Calculations on Ti₃Ni₂Au₃ (P6̄2m) with r²SCAN yield an intraband plasma frequency of 2.99 eV, a square root of the mean-square Fermi velocity of 2.78 ×10⁵ m/s, a ρ·λ of 17.2 ×10⁻¹⁶ Ω m², a minimum unscreened plasma frequency of 1.89 eV, a maximum plasma frequency of 4.44 eV and a resistivity scaling figure of merit ρλ for the best axis of 8.77 ×10⁻¹⁶ Ω m².

With r²SCAN, we obtain for Y₂NiAu (Amm2) an intraband plasma frequency of 4.10 eV, a square root of the mean-square Fermi velocity of 4.92 ×10⁵ m/s, a ρ·λ of 15.4 ×10⁻¹⁶ Ω m², a minimum unscreened plasma frequency of 3.18 eV, a maximum plasma frequency of 4.59 eV and a resistivity scaling figure of merit ρλ for the best axis of 12.5 ×10⁻¹⁶ Ω m².

With r²SCAN, we obtain for La3Pd2AgIn3 (P-62m) an intraband plasma frequency of 3.14 eV, a square root of the mean-square Fermi velocity of 4.05 ×10⁵ m/s, a ρ·λ of 22.8 ×10⁻¹⁶ Ω m², a minimum unscreened plasma frequency of 2.15 eV, a maximum plasma frequency of 4.51 eV and a resistivity scaling figure of merit ρλ for the best axis of 11.4 ×10⁻¹⁶ Ω m².

Calculations on BaPt₂Au₄ (I4/mmm) with r²SCAN yield an intraband plasma frequency of 3.78 eV, a square root of the mean-square Fermi velocity of 5.21 ×10⁵ m/s, a ρ·λ of 19.4 ×10⁻¹⁶ Ω m², a minimum unscreened plasma frequency of 2.61 eV, a maximum plasma frequency of 4.24 eV and a resistivity scaling figure of merit ρλ for the best axis of 15.9 ×10⁻¹⁶ Ω m².

With r²SCAN, we obtain for Gd₂Ru₂Ir₃B₄ (Fmmm) an intraband plasma frequency of 2.97 eV, a square root of the mean-square Fermi velocity of 3.09 ×10⁵ m/s, a ρ·λ of 19.9 ×10⁻¹⁶ Ω m², a minimum unscreened plasma frequency of 2.82 eV, a maximum plasma frequency of 3.21 eV and a resistivity scaling figure of merit ρλ for the best axis of 19.5 ×10⁻¹⁶ Ω m².

With r²SCAN, we obtain for YCo₃Ge₂ (P6/mmm) an intraband plasma frequency of 4.24 eV, a square root of the mean-square Fermi velocity of 5.14 ×10⁵ m/s, a ρ·λ of 15.0 ×10⁻¹⁶ Ω m², a minimum unscreened plasma frequency of 2.44 eV, a maximum plasma frequency of 6.48 eV and a resistivity scaling figure of merit ρλ for the best axis of 6.95 ×10⁻¹⁶ Ω m².

With r²SCAN, we obtain for Sc3MnGa3Ge2 (P-62m) an intraband plasma frequency of 1.90 eV, a square root of the mean-square Fermi velocity of 2.01 ×10⁵ m/s, a ρ·λ of 31.1 ×10⁻¹⁶ Ω m², a minimum unscreened plasma frequency of 1.71 eV, a maximum plasma frequency of 2.22 eV and a resistivity scaling figure of merit ρλ for the best axis of 23.8 ×10⁻¹⁶ Ω m².

With r²SCAN, we obtain for Y3Ga8 (C2/m) an intraband plasma frequency of 3.49 eV, a square root of the mean-square Fermi velocity of 6.33 ×10⁵ m/s, a ρ·λ of 27.3 ×10⁻¹⁶ Ω m², a minimum unscreened plasma frequency of 2.96 eV, a maximum plasma frequency of 3.81 eV and a resistivity scaling figure of merit ρλ for the best axis of 23.7 ×10⁻¹⁶ Ω m².

Calculations on Ba₂CaSbO₆ (R3̄) with r²SCAN yield an intraband plasma frequency of 1.45 eV, a square root of the mean-square Fermi velocity of 1.45 ×10⁵ m/s, a ρ·λ of 36.6 ×10⁻¹⁶ Ω m², a minimum unscreened plasma frequency of 1.45 eV, a maximum plasma frequency of 1.47 eV and a resistivity scaling figure of merit ρλ for the best axis of 36.0 ×10⁻¹⁶ Ω m².

Calculations on CeY₃N₄ (Cmmm) with r²SCAN yield an intraband plasma frequency of 2.32 eV, a square root of the mean-square Fermi velocity of 2.69 ×10⁵ m/s, a ρ·λ of 34.6 ×10⁻¹⁶ Ω m², a minimum unscreened plasma frequency of 2.22 eV, a maximum plasma frequency of 2.50 eV and a resistivity scaling figure of merit ρλ for the best axis of 28.5 ×10⁻¹⁶ Ω m².

With r²SCAN, we obtain for HfRuPtZn (F4̄3m) an intraband plasma frequency of 2.59 eV, a square root of the mean-square Fermi velocity of 7.10 ×10⁵ m/s and a ρ·λ of 53.7 ×10⁻¹⁶ Ω m².

Calculations on TaV₅Mo₂ (I4/mmm) with r²SCAN yield an intraband plasma frequency of 6.76 eV, a square root of the mean-square Fermi velocity of 5.09 ×10⁵ m/s, a ρ·λ of 6.03 ×10⁻¹⁶ Ω m², a minimum unscreened plasma frequency of 6.74 eV, a maximum plasma frequency of 6.80 eV and a resistivity scaling figure of merit ρλ for the best axis of 5.88 ×10⁻¹⁶ Ω m².

With r²SCAN, we obtain for La5YAg6 (Cmmm) an intraband plasma frequency of 4.12 eV, a square root of the mean-square Fermi velocity of 4.97 ×10⁵ m/s, a ρ·λ of 15.0 ×10⁻¹⁶ Ω m², a minimum unscreened plasma frequency of 3.89 eV, a maximum plasma frequency of 4.28 eV and a resistivity scaling figure of merit ρλ for the best axis of 13.7 ×10⁻¹⁶ Ω m².

Calculations on Hf3IrAl3Ge2 (P-62m) with r²SCAN yield an intraband plasma frequency of 3.31 eV, a square root of the mean-square Fermi velocity of 3.59 ×10⁵ m/s, a ρ·λ of 19.0 ×10⁻¹⁶ Ω m², a minimum unscreened plasma frequency of 2.35 eV, a maximum plasma frequency of 3.69 eV and a resistivity scaling figure of merit ρλ for the best axis of 16.2 ×10⁻¹⁶ Ω m².

With r²SCAN, we obtain for Pd2TiIn (P4/mmm) an intraband plasma frequency of 3.97 eV, a square root of the mean-square Fermi velocity of 4.57 ×10⁵ m/s, a ρ·λ of 16.8 ×10⁻¹⁶ Ω m², a minimum unscreened plasma frequency of 2.81 eV, a maximum plasma frequency of 4.44 eV and a resistivity scaling figure of merit ρλ for the best axis of 13.8 ×10⁻¹⁶ Ω m².

With r²SCAN, we obtain for HfTaMo₂ (P4/mmm) an intraband plasma frequency of 7.25 eV, a square root of the mean-square Fermi velocity of 5.30 ×10⁵ m/s, a ρ·λ of 5.55 ×10⁻¹⁶ Ω m², a minimum unscreened plasma frequency of 7.15 eV, a maximum plasma frequency of 7.30 eV and a resistivity scaling figure of merit ρλ for the best axis of 5.41 ×10⁻¹⁶ Ω m².